| compound | symmetry | case | method | remark | surface formation energy [J/m²] |
|---|---|---|---|---|---|
| Ag3SiTe4 | I-42m | (100) surface, 15.4 Å film | TM | doubtful: it includes the strain energy of another functional's geometry | 0.39 |